DFT results

With HSE06 + spin-orbit coupling, we obtain for electrons in CaTi4O9 [P4/n] a Seebeck coefficient at 300 K (doping 1e+18 per cm³) of -611 μV/K, a Seebeck coefficient at 300 K (doping 1e+19 per cm³) of -413 μV/K, a Seebeck coefficient at 300 K (doping 1e+20 per cm³) of -219 μV/K and a Seebeck coefficient at 300 K (doping 1e+21 per cm³) of -51 μV/K.
Calculations on Sn2AlBa3O9 [P-3m1, #164] with HSE06 hybrid DFT yield a sizes of the largest moments within atomic spheres (O) of 0.15 μB.
With r2SCAN meta-GGA, we obtain for Au5CuPt3 [P31m, #157] a magnetic moment of 0.0 μB/atom.
With HSE06 + spin-orbit coupling, we obtain for hole transport in benitoite-type MgKP3O9 a Seebeck coefficient at 900 K (doping 1e+18 per cm³) of 794 μV/K, a Seebeck coefficient at 900 K (doping 1e+19 per cm³) of 596 μV/K, a Seebeck coefficient at 900 K (doping 1e+20 per cm³) of 397 μV/K and a Seebeck coefficient at 900 K (doping 1e+21 per cm³) of 199 μV/K.
With r2SCAN+rVV10 with HSE06 band edges, we obtain for orthorhombic iron diphosphide (010) on top of perovskite lanthanum rhodate (110) a valence offset (film less substrate) of -0.204 eV and a conduction offset (film less substrate) of -0.736 eV.
Calculations on BiSrAsO6 [P312, #149] ((0001) plane strained biaxially by +2.4%, remaining dimensions unchanged) with HSE06 hybrid DFT yield a calculated band gap of 2.9 eV.
With GGA-PBEsol, we obtain for CaMgLaAg [P4mm] a volume of 28 Å³/atom.
With r2SCAN+rVV10, we obtain for Ba8PtGa2 [C2/m] a resistivity times mean free path along worst axis of 147 ×10⁻¹⁶ Ω m² and a spin polarisation of current of 5 %.
Calculations on Hf4SnC2S [P-6m2] with r2SCAN meta-GGA yield a shear modulus of 109 GPa, a Young's modulus of 266 GPa, a Poisson ratio of 0.22, a density of 11.5 g/cm³, a hydrostatic bulk modulus of 160 GPa and a universal anisotropy index of 0.06.
With r2SCAN + spin-orbit coupling, we obtain for ordered HgSn0.5Si0.5As2 [I-4, #82] (remark: The undoped crystal's own electrons and holes change the coefficient by 10 μV/K or more up to 10¹⁹ per cm³ at 300 K, up to 10²⁰ at 600 K and up to 10²⁰ at 900 K, and the second set's often at heavier doping and lower temperature too. Those values, of which some even have their sign reversed, hang on the gap, and on giving electrons and holes the same relaxation time. r2SCAN usually makes a gap too narrow) a undoped conductivity over relaxation time (a, 300 K) of 0.54 ×10¹⁸ per Ω m s, a undoped conductivity over relaxation time (a, 600 K) of 1.6 ×10¹⁸ per Ω m s, a undoped conductivity over relaxation time (a, 900 K) of 3.0 ×10¹⁸ per Ω m s, a undoped conductivity over relaxation time (c, 300 K) of 0.78 ×10¹⁸ per Ω m s, a undoped conductivity over relaxation time (c, 600 K) of 1.9 ×10¹⁸ per Ω m s and a undoped conductivity over relaxation time (c, 900 K) of 3.3 ×10¹⁸ per Ω m s.
Calculations on FeSi22O44(AsO4) [P1] with r2SCAN meta-GGA (remark: the magnetic order is undecided) yield a largest atomic moment of 3.70 μB, a magnetisation of 0.06 T and a lead of parallel spins over the best other order of 0.0 meV per magnetic atom.
With vdW-DF-cx, we obtain for Cu10PtCo [C2/m, #12] a density of states within about 0.4 eV of the Fermi level of 0.577 states/eV per atom, a spin polarisation near the Fermi level of -43.17 % and a largest spin moment on one atom of 1.334 μB.